First-principles data

Q: What does r2SCAN+rVV10 give for CaAl2Te4 (P4/nbm)?
A: The maximum phonon wavenumber is 373 cm^-1, the average phonon frequency is 152 cm^-1, the Debye temperature from the mean phonon frequency is 292 K, the widest phononic band gap is 108 cm^-1, the zero-point energy is 28.3 meV per atom and the specific heat at constant volume at 298 K is 0.272 J/(g K).

Task: estimate the r²SCAN result for Rh4GaLiO8 (#216).
Answer: maximum phonon wavenumber 637 cm^-1, ωLO,max at Γ 637 cm^-1, average phonon frequency 399 cm^-1, Debye temperature from the mean phonon frequency 766 K, widest phononic band gap 26 cm^-1 and zero-point energy 74.3 meV per atom

Q: What does r2SCAN+rVV10 give for InCl3 (C2/m)?
A: The maximum phonon wavenumber is 304 cm^-1, the ωLO,max at Γ is 301 cm^-1, the average phonon frequency is 169 cm^-1, the Debye temperature from the mean phonon frequency is 323 K, the widest phononic band gap is 17 cm^-1 and the zero-point energy is 31.4 meV per atom.

Task: estimate the r²SCAN result for TlIO3 (#160).
Answer: maximum phonon wavenumber 789 cm^-1, ωLO,max at Γ 787 cm^-1, average phonon frequency 260 cm^-1, Debye temperature from the mean phonon frequency 498 K, widest phononic band gap 327 cm^-1 and zero-point energy 48.3 meV per atom

Task: estimate the r²SCAN result for Ca2Pd3O8 (R-3m).
Answer: maximum phonon wavenumber 667 cm^-1, ωLO,max at Γ 665 cm^-1, average phonon frequency 384 cm^-1, Debye temperature from the mean phonon frequency 737 K, widest phononic band gap 18 cm^-1 and zero-point energy 71.4 meV per atom

Task: estimate the r²SCAN result for TiSrGe2O7 (#5).
Answer: maximum phonon wavenumber 909 cm^-1, ωLO,max at Γ 894 cm^-1, average phonon frequency 386 cm^-1, Debye temperature from the mean phonon frequency 741 K, widest phononic band gap 77 cm^-1 and zero-point energy 71.8 meV per atom

Q: What does r²SCAN give for Ca2ZnB2O6 (#12)?
A: The maximum phonon wavenumber is 1434 cm^-1, the ωLO,max at Γ is 1434 cm^-1, the average phonon frequency is 472 cm^-1, the Debye temperature from the mean phonon frequency is 906 K, the widest phononic band gap is 212 cm^-1 and the zero-point energy is 87.8 meV per atom.

Task: estimate the r²SCAN result for Pr3WO6Cl3 (P63/m).
Answer: maximum phonon wavenumber 781 cm^-1, average phonon frequency 296 cm^-1, Debye temperature from the mean phonon frequency 567 K, widest phononic band gap 95 cm^-1, zero-point energy 55.0 meV per atom and specific heat at constant volume at 298 K 0.329 J/(g K)